Calculations on Cs2K5O2Br3 in I4/mmm with r²SCAN+rVV10 yield an energy above hull of 0.0 meV/atom, a cohesive energy of 2.99 eV/atom and a density of 3.23 g/cm³.